{"compound": "Al6 Fe6 Nb1", "space_group": "#71", "method": "r2SCAN meta-GGA", "Nb 4d PDOS at E_F (states/eV/Nb atom)": 1.48, "Fe 3d PDOS at E_F (states/eV/Fe atom)": 0.76, "Al 3p PDOS at E_F (states/eV/Al atom)": 0.19}
{"compound": "As5 Ca2 Cu6", "space_group": "#139", "method": "r2SCAN meta-GGA", "Ca 3d PDOS at E_F (states/eV/Ca atom)": 0.084, "Cu 3d PDOS at E_F (states/eV/Cu atom)": 0.11, "As 4s PDOS at E_F (states/eV/As atom)": 0.026, "As 4p PDOS at E_F (states/eV/As atom)": 0.32}
{"compound": "Ba6 N3 Te1", "space_group": "#11", "method": "r2SCAN+rVV10", "Ba 5d PDOS at E_F (states/eV/Ba atom)": 0.085, "N 2p PDOS at E_F (states/eV/N atom)": 0.048, "Te 5s PDOS at E_F (states/eV/Te atom)": 0.001, "Te 5p PDOS at E_F (states/eV/Te atom)": 0.006}
{"compound": "Ge3 S1 Te4 Y8", "space_group": "#166", "method": "r2SCAN+rVV10", "Y 4d PDOS at E_F (states/eV/Y atom)": 0.44, "Ge 4s PDOS at E_F (states/eV/Ge atom)": 0.002, "Ge 4p PDOS at E_F (states/eV/Ge atom)": 0.082, "Te 5s PDOS at E_F (states/eV/Te atom)": 0.002, "Te 5p PDOS at E_F (states/eV/Te atom)": 0.062, "S 3p PDOS at E_F (states/eV/S atom)": 0.034}
{"compound": "Ag2 O4 P1", "space_group": "#70", "method": "r2SCAN meta-GGA", "Ag 4d PDOS at E_F (states/eV/Ag atom)": 0.47, "P 3p PDOS at E_F (states/eV/P atom)": 0.010, "O 2p PDOS at E_F (states/eV/O atom)": 0.19}
{"compound": "Ag1 Mn1 Pd2", "space_group": "#139", "method": "r2SCAN meta-GGA", "Mn 3d PDOS at E_F (states/eV/Mn atom)": 0.22, "Pd 4d PDOS at E_F (states/eV/Pd atom)": 0.16, "Ag 4d PDOS at E_F (states/eV/Ag atom)": 0.060}
{"compound": "Ni1 Pd3 Zn1", "space_group": "#15", "method": "r2SCAN meta-GGA", "Ni 3d PDOS at E_F (states/eV/Ni atom)": 1.48, "Pd 4d PDOS at E_F (states/eV/Pd atom)": 0.52, "Zn 3d PDOS at E_F (states/eV/Zn atom)": 0.010}
{"compound": "Ba1 In8", "space_group": "#139", "method": "r2SCAN meta-GGA", "Ba 5d PDOS at E_F (states/eV/Ba atom)": 0.36, "In 5s PDOS at E_F (states/eV/In atom)": 0.098, "In 5p PDOS at E_F (states/eV/In atom)": 0.31}
{"compound": "RhVTe4", "space_group": "Cm", "method": "r2SCAN+rVV10", "Rh 4d PDOS at E_F (states/eV/Rh atom)": 0.25, "V 3d PDOS at E_F (states/eV/V atom)": 1.18, "Te 5s PDOS at E_F (states/eV/Te atom)": 0.011, "Te 5p PDOS at E_F (states/eV/Te atom)": 0.35}
{"compound": "Sn2 Sr1", "space_group": "#227", "method": "r2SCAN meta-GGA", "Sr 4d PDOS at E_F (states/eV/Sr atom)": 0.17, "Sn 5s PDOS at E_F (states/eV/Sn atom)": 0.079, "Sn 5p PDOS at E_F (states/eV/Sn atom)": 0.26}
{"compound": "Ca1 Pt4 Y3", "space_group": "#139", "method": "r2SCAN meta-GGA", "Ca 3d PDOS at E_F (states/eV/Ca atom)": 0.25, "Y 4d PDOS at E_F (states/eV/Y atom)": 0.52, "Pt 5d PDOS at E_F (states/eV/Pt atom)": 0.17}
{"compound": "Ga1 Nb5", "space_group": "#65", "method": "r2SCAN meta-GGA", "Nb 4d PDOS at E_F (states/eV/Nb atom)": 0.84, "Ga 4s PDOS at E_F (states/eV/Ga atom)": 0.028, "Ga 4p PDOS at E_F (states/eV/Ga atom)": 0.28}
{"compound": "Ca3LaMn2Ir2O12", "space_group": "P1", "method": "r2SCAN+U", "Ca 3d PDOS at E_F (states/eV/Ca atom)": 0.030, "La 5d PDOS at E_F (states/eV/La atom)": 0.043, "La 4f PDOS at E_F (states/eV/La atom)": 0.019, "Mn 3d PDOS at E_F (states/eV/Mn atom)": 0.19, "Ir 5d PDOS at E_F (states/eV/Ir atom)": 1.24, "O 2p PDOS at E_F (states/eV/O atom)": 0.18}
{"compound": "LaRuGa", "space_group": "C2/m", "method": "r2SCAN meta-GGA", "La 5d PDOS at E_F (states/eV/La atom)": 0.43, "La 4f PDOS at E_F (states/eV/La atom)": 0.086, "Ru 4d PDOS at E_F (states/eV/Ru atom)": 0.57, "Ga 4s PDOS at E_F (states/eV/Ga atom)": 0.057, "Ga 4p PDOS at E_F (states/eV/Ga atom)": 0.49}
{"compound": "H4 Na3 Pd1", "space_group": "#31", "method": "r2SCAN meta-GGA", "Pd 4d PDOS at E_F (states/eV/Pd atom)": 0.18, "H 1s PDOS at E_F (states/eV/H atom)": 0.076}
{"compound": "Bi4 Pd2 Pt1", "space_group": "#12", "method": "r2SCAN+rVV10", "Pd 4d PDOS at E_F (states/eV/Pd atom)": 0.20, "Pt 5d PDOS at E_F (states/eV/Pt atom)": 0.29, "Bi 6s PDOS at E_F (states/eV/Bi atom)": 0.044, "Bi 6p PDOS at E_F (states/eV/Bi atom)": 0.47}